YPt2Al (Pnma)
functional: r²SCAN
electronic DOS at the Fermi energy: 0.50 per eV per atom

ScZr3Ru4 (Pmmm)
functional: r²SCAN
electronic DOS at the Fermi energy: 0.25 per eV per atom

Mg2Au6Sn (C2/m)
functional: r²SCAN
electronic DOS at the Fermi energy: 0.28 per eV per atom

TmNi4In (F-43m)
functional: r²SCAN
electronic DOS at the Fermi energy: 0.74 per eV per atom